Calculations on ZrNbMoC2 (R3m) with PET-OMat-S (machine-learned potential) (remark: without LO-TO splitting) yield a highest zone-center phonon of 607 cm⁻¹.